* hexagonal LaTaSi$_3$ in No. 194: r2SCAN meta-GGA cell volume V 193.9 Å³, number of atoms in the cell 10, volume per atom 19.39 Å³
* monoclinic Pd$_8$Pt$_2$Ga in No. 12: r2SCAN meta-GGA cell volume V (22 atoms) 326.7 Å³
* Rb2Mn2O3(SeO4)2 in R3: r2SCAN+U cell volume V (hexagonal axes) 829.8 Å³, number of formula units Z 3
* monoclinic BaPdSi in No. 14: r2SCAN meta-GGA cell volume V (Z = 4) 310.1 Å³
* orthorhombic CuGeO$_3$ in No. 55: r2SCAN meta-GGA cell volume V 481.2 Å³, number of atoms in the cell 40
* Ca2MnTaO6 in P-1: r2SCAN meta-GGA cell volume V 233.8 Å³, number of atoms in the cell 20
* hexagonal Fe$_7$Co in No. 187: DFT (PBEsol) cell volume V 78.57 Å³, number of formula units Z 1
* trigonal ordered In$_{0.75}$Al$_{0.25}$P in No. 156: PET-OMAD-S (machine-learned potential) cell volume V 192.8 Å³, number of atoms in the cell 8
* monoclinic Ba$_5$RhAg$_2$ in No. 15: r2SCAN meta-GGA cell volume V 1319 Å³, number of formula units Z 4
* orthorhombic NaDyTi$_2$O$_6$ in No. 26: r2SCAN meta-GGA cell volume V (Z = 2) 220.4 Å³
* monoclinic Lu$_2$Ge$_2$O$_7$ in No. 12: r2SCAN+U cell volume V 298.5 Å³, number of formula units Z 2
* monoclinic MgV$_2$Se$_4$ in No. 12: PET-OMat-S (machine-learned potential) cell volume V (Z = 2) 273.7 Å³